According to r2SCAN+rVV10, TlMoO2F3 in Imma has an electrons per atom (filled shells, Tl 6s) of 1.9, a band centre from the valence band top (filled shells, Tl 6s) of -1.64 eV, an electrons per atom (filled shells, Tl 6p) of 0.4, a band centre from the valence band top (filled shells, Tl 6p) of -3.32 eV, an electrons per atom (filled shells, Mo 4d) of 3.3 and a band centre from the valence band top (filled shells, Mo 4d) of -4.21 eV.

According to r2SCAN+rVV10, C$_{8}$H$_{4}$K$_{2}$O$_{4}$ in P2$_{1}$/c has an electrons per atom (filled shells, O 2p) of 4.8 and a band centre from the valence band top (filled shells, O 2p) of -2.26 eV.

According to r2SCAN, KZnPO$_{4}$ in Pna2$_{1}$ has an electrons per atom (filled shells, O 2p) of 5.2 and a band centre from the valence band top (filled shells, O 2p) of -2.54 eV.

According to r2SCAN, Cr$_{6}$AlSi in Pm$\bar{3}$ has an electrons per atom (filled shells, Cr 3d) of 5.2, a band centre from the Fermi level (filled shells, Cr 3d) of -2.30 eV, an electrons per atom (filled shells, Al 3p) of 2.5, a band centre from the Fermi level (filled shells, Al 3p) of -3.29 eV, an electrons per atom (filled shells, Si 3p) of 3.0 and a band centre from the Fermi level (filled shells, Si 3p) of -4.20 eV.

According to r2SCAN+rVV10, C$_{14}$H$_{10}$ClN$_{3}$S$_{2}$ in P2$_{1}$ has an electrons per atom (filled shells, C 2p) of 2.7, a band centre from the valence band top (filled shells, C 2p) of -5.08 eV, an electrons per atom (filled shells, H 1s) of 0.7, a band centre from the valence band top (filled shells, H 1s) of -6.09 eV, an electrons per atom (filled shells, N 2p) of 3.4 and a band centre from the valence band top (filled shells, N 2p) of -3.93 eV.

According to r2SCAN, BiScO$_{4}$ in Cmmm has an electrons per atom (filled shells, Bi 6s) of 1.0, a band centre from the valence band top (filled shells, Bi 6s) of -8.91 eV, an electrons per atom (filled shells, Bi 6p) of 1.1, a band centre from the valence band top (filled shells, Bi 6p) of -4.18 eV, an electrons per atom (filled shells, Sc 3d) of 1.1 and a band centre from the valence band top (filled shells, Sc 3d) of -2.55 eV.

At the r2SCAN level, La$_{2}$CuAu in Pmc2$_{1}$ shows an electrons per atom (filled shells, La 5d) of 2.3, a band centre from the Fermi level (filled shells, La 5d) of -1.88 eV, an electrons per atom (filled shells, La 4f) of 0.1, a band centre from the Fermi level (filled shells, La 4f) of -1.92 eV, an electrons per atom (filled shells, Cu 3d) of 9.7 and a band centre from the Fermi level (filled shells, Cu 3d) of -3.11 eV.

At the r2SCAN level, Na2CoAgH6 in P-3m1 shows an electrons per atom (filled shells, Co 3d) of 8.0, a band centre from the valence band top (filled shells, Co 3d) of -0.78 eV, an electrons per atom (filled shells, Ag 4d) of 9.8, a band centre from the valence band top (filled shells, Ag 4d) of -3.15 eV, an electrons per atom (filled shells, H 1s) of 1.3 and a band centre from the valence band top (filled shells, H 1s) of -3.22 eV.

According to r2SCAN, YScCu$_{2}$Ga$_{2}$ in P$\bar{3}$m1 has an electrons per atom (filled shells, Y 4d) of 2.0, a band centre from the Fermi level (filled shells, Y 4d) of -2.22 eV, an electrons per atom (filled shells, Sc 3d) of 1.9, a band centre from the Fermi level (filled shells, Sc 3d) of -2.09 eV, an electrons per atom (filled shells, Cu 3d) of 9.6 and a band centre from the Fermi level (filled shells, Cu 3d) of -3.33 eV.

At the r2SCAN+rVV10 level, AsSe$_{5}$ in Cm shows an electrons per atom (filled shells, As 4s) of 1.8, a band centre from the Fermi level (filled shells, As 4s) of -10.79 eV, an electrons per atom (filled shells, As 4p) of 2.8, an electrons per atom (filled shells, Se 4p) of 4.1 and a band centre from the Fermi level (filled shells, Se 4p) of -3.21 eV.

At the r2SCAN level, Na3U2TaN6 in C2/m shows an electrons per atom (filled shells, U 6d) of 1.8, a band centre from the valence band top (filled shells, U 6d) of -3.94 eV, an electrons per atom (filled shells, U 5f) of 2.7, a band centre from the valence band top (filled shells, U 5f) of -1.53 eV, an electrons per atom (filled shells, Ta 5d) of 2.6 and a band centre from the valence band top (filled shells, Ta 5d) of -4.00 eV.

At the r2SCAN level, YRuGa in Pnma shows an electrons per atom (filled shells, Y 4d) of 2.0, a band centre from the Fermi level (filled shells, Y 4d) of -2.28 eV, an electrons per atom (filled shells, Ru 4d) of 7.5, a band centre from the Fermi level (filled shells, Ru 4d) of -1.87 eV, an electrons per atom (filled shells, Ga 4s) of 1.1 and a band centre from the Fermi level (filled shells, Ga 4s) of -6.84 eV.